compound & space group & method & result \\
\hline
K$_{2}$NaAgF$_{6}$ & No. 225 & r2SCAN & unit cell volume (40 atoms) 613.2 Å³ \\
C$_{14}$H$_{18}$ClCuN$_{4}$S$_{2}$ & No. 2 & r2SCAN+rVV10 & volume of the conventional unit cell 822.4 Å³; number of atoms in the cell 80 \\
K$_{3}$Mn$_{2}$CoP$_{3}$ & No. 59 & r2SCAN & conventional cell volume 394.7 Å³; number of formula units Z 2; volume per atom 21.93 Å³ \\
InAlPAs & No. 160 & GFN1-xTB (tight binding) & unit cell volume (hexagonal axes) 283.1 Å³; number of formula units Z 3 \\
PbSn$_{2}$As$_{3}$ & No. 12 & r2SCAN+rVV10 & cell volume V (24 atoms) 679.7 Å³ \\
TaSiC$_{2}$ & No. 156 & PBEsol & volume of the conventional unit cell 48.67 Å³; number of formula units Z 1 \\
KAg2SbS4 & I-42m & MS2 & volume of the conventional unit cell 406.9 Å³; number of atoms in the cell 16 \\
TiTaB$_{3}$ & No. 63 & r2SCAN & conventional cell volume (Z = 4) 192.4 Å³ \\
MoGeSi & No. 123 & PBE & cell volume (6 atoms) 86.86 Å³ \\
Mg$_{3}$Ga & No. 221 & r2SCAN+rVV10 & volume of the conventional unit cell 79.72 Å³; number of atoms in the cell 4; volume per atom 19.93 Å³ \\
MgBeSc$_{2}$O$_{5}$ & No. 55 & r2SCAN & unit cell volume (36 atoms) 383.4 Å³; volume per atom 10.65 Å³ \\
AuAlSe$_{2}$ & No. 115 & rev-vdW-DF2 & unit cell volume (4 atoms) 91.49 Å³; volume per atom 22.87 Å³ \\